DFT results

* Sr2Pt4Zn3Si (P-4m2): r2SCAN meta-GGA electric field gradient (EFG) V_zz at strontium nuclei 0.66 ×10²¹ V/m², η of the EFG at Sr 0.66, size of the Sr NMR quadrupolar coupling C_Q 4.85 MHz, frequency of the uppermost Sr NQR line 0.779 MHz, η of the EFG at Si 0.00
* AgGaP2O7 (P21/c): r2SCAN meta-GGA electric field gradient (EFG) V_zz at silver nuclei 6.53 ×10²¹ V/m², η of the EFG at Ag 0.78, electric field gradient (EFG) V_zz at gallium nuclei -2.30 ×10²¹ V/m², η of the EFG at Ga 0.76, size of the Ga NMR quadrupolar coupling C_Q 9.50 MHz, frequency of the uppermost Ga NQR line 5.19 MHz
* CaCu2Ge (P63/mmc): r2SCAN meta-GGA electric field gradient (EFG) V_zz at calcium nuclei -1.74 ×10²¹ V/m², η of the EFG at Ca 0.00, size of the Ca NMR quadrupolar coupling C_Q 1.72 MHz, frequency of the uppermost Ca NQR line 0.368 MHz, electric field gradient (EFG) V_zz at copper nuclei 4.90 ×10²¹ V/m², η of the EFG at Cu 0.00
* TlBi2O4Br (P4/mmm): r2SCAN meta-GGA electric field gradient (EFG) V_zz at thallium nuclei -3.85 ×10²¹ V/m², η of the EFG at Tl 0.00, electric field gradient (EFG) V_zz at bismuth nuclei -22.8 ×10²¹ V/m², η of the EFG at Bi 0.00, size of the Bi NMR quadrupolar coupling C_Q 233 MHz, frequency of the uppermost Bi NQR line 38.8 MHz
* Sr2Ni3PdSb4 (P-4m2): r2SCAN meta-GGA electric field gradient (EFG) V_zz at strontium nuclei 0.86 ×10²¹ V/m², η of the EFG at Sr 0.28, size of the Sr NMR quadrupolar coupling C_Q 6.31 MHz, frequency of the uppermost Sr NQR line 1.04 MHz, electric field gradient (EFG) V_zz at palladium nuclei 0.86 ×10²¹ V/m², η of the EFG at Pd 0.00
* AmMoN3 (C2/c): r2SCAN meta-GGA electric field gradient (EFG) V_zz at molybdenum nuclei 5.61 ×10²¹ V/m², η of the EFG at Mo 0.41, size of the Mo NMR quadrupolar coupling C_Q 2.99 MHz, frequency of the uppermost Mo NQR line 0.868 MHz
* DyMgPd (P-62m): r2SCAN meta-GGA electric field gradient (EFG) V_zz at magnesium nuclei 0.47 ×10²¹ V/m², η of the EFG at Mg 0.51, size of the Mg NMR quadrupolar coupling C_Q 2.28 MHz, frequency of the uppermost Mg NQR line 0.655 MHz
* La4RhGe (P21/m): r2SCAN meta-GGA electric field gradient (EFG) V_zz at rhodium nuclei 9.96 ×10²¹ V/m², η of the EFG at Rh 0.90, electric field gradient (EFG) V_zz at germanium nuclei -5.35 ×10²¹ V/m², η of the EFG at Ge 0.19, size of the Ge NMR quadrupolar coupling C_Q 25.3 MHz, frequency of the uppermost Ge NQR line 4.21 MHz